Calculated properties

crystal; symmetry; functional; result
Sn; Cmcm; GFN1-xTB (tight binding); "conventional cell volume 892.4 Å³; number of atoms in the cell 24"
manganese(II) orthosilicate; Pnma; r2SCAN+U; unit-cell volume (Z = 4) 325.6 Å³
cobalt(II) chromate; Cmcm; r2SCAN+U; "volume of the unit cell 285.4 Å³; number of formula units Z 4; volume per atom 11.89 Å³"
InAl5Sb6; C222; hybrid DFT (HSE06); unit cell volume (24 atoms) 724.9 Å³
GeSi5; P2/c; hybrid DFT (HSE06); "cell volume 246.2 Å³; number of formula units Z 2; volume per atom 20.52 Å³"
Na4Ag2BiAs; Amm2; DFT (r2SCAN); "volume of the conventional unit cell 401.1 Å³; number of atoms in the cell 16"
IrCo3; Cmmm; SevenNet-l3i5 (machine-learned potential); cell volume V (Z = 2) 93.24 Å³
wurtzite AlN; P63mc; revPBE+D3(BJ); "unit cell volume 40.69 Å³; number of formula units Z 2"